Calculations on Zr3VN4 [Pmm2] with DFT-PBEsol yield a unit cell volume (Z = 1) of 87.70 Å³ and a volume per atom of 10.96 Å³.

With DFT-PBE, we obtain for beta-PbF2 a unit cell volume (Z = 4) of 216.1 Å³.

Calculations on NaAg2SbS4 [I222] with r2SCAN+rVV10 yield a unit cell volume of 372.2 Å³ and a number of formula units Z of 2.

With DFT-r2SCAN, we obtain for WCr8 [I4/mmm] a unit cell volume of 237.4 Å³ and a number of formula units Z of 2.